formula & symmetry & case & theory & remark & result \\
\hline
YBiTe3 & P21/m & - & r2SCAN+rVV10 & - & average Bader volume of Y 16.4 Å^3; average Bader volume of Bi 26.9 Å^3; average Bader volume of Te 45.4 Å^3 \\
Ac2ScCrO6 & P21/c & - & r2SCAN+U & - & average Sc Bader charge 2.05 e; average Cr Bader charge 1.86 e; average Ac Bader charge 2.26 e; average O Bader charge -1.40 e \\
cubic Ca6Sn2NF & Fm-3m, no. 225 & conduction electrons & HSE06 + SOC & - & S at carrier concentration 1e+18 cm⁻³ and T = 900 K -156 μV K⁻¹; S at carrier concentration 1e+19 cm⁻³ and T = 900 K -304 μV K⁻¹; S at carrier concentration 1e+20 cm⁻³ and T = 900 K -148 μV K⁻¹ \\
tetragonal Ca2GeSiN4 & I-4, no. 82 & - & r2SCAN+D3(BJ) & - & hole conductivity effective mass (directional harmonic mean) 1.053 mₑ \\
orthorhombic La2Pt2O3N & Fmmm, no. 69 & - & MACE-MPA-0 (machine-learned potential) & doubtful: it relaxed to a cell whose proportions differ from the given one's by over 8% & volume 14.7 Å3/atom \\
trigonal titanium indium nitride (Ti6In2N) & P-3m1, no. 164 & - & LDA & doubtful: the average over energy may be far from the value at the Fermi level itself, and can even change the other way & DOS near E_F (about ±0.2 eV) 1.262 states/eV per atom \\
monoclinic C10H16Ag2Br4N4 & P21/c, no. 14 & - & r2SCAN+rVV10 & - & electron effective mass m* (in-plane) 4.4 mₑ; m*_DOS (electrons) 7.3 mₑ; 300 K effective density of conduction-band states N_C 4.9e+20 cm^-3; E_CB2 − E_CB1 0.00 eV; m_h* 1.6 mₑ; intralayer hole effective mass 1.1 mₑ \\
trigonal SrRuTeO6 & P312, no. 149 & -2.4% axial strain along [0001] at fixed cross-section & r2SCAN & - & lowest Γ-point phonon frequency excluding acoustic modes (imaginary reported as negative) 134.9 cm-1 \\
tetragonal CdIn2GeN4 & I-42m, no. 121 & - & r2SCAN & - & average Cd Bader charge 1.00 e; average In Bader charge 1.57 e; average Ge Bader charge 2.05 e; average N Bader charge -1.55 e \\
C12H12BN8O4PbRe & P-1 & - & r2SCAN+rVV10 & - & electron occupation of the 2p subshell per boron atom 1.5; barycentre of the filled part of the B 2p band referenced to the valence band edge E_v -6.83 eV; electron occupation of the 2p subshell per carbon atom 2.7; barycentre of the filled part of the C 2p band referenced to the valence band edge E_v -4.90 eV; electron occupation of the 2p subshell per oxygen atom 4.7; barycentre of the filled part of the O 2p band referenced to the valence band edge E_v -2.96 eV \\
rhombohedral intermetallic Cu5Be7 & R-3m, no. 166 & - & r2SCAN & - & E_form -0.11 eV per atom \\
MgCr2S4 & Fd-3m & - & r2SCAN & - & E_form -1.25 eV per atom \\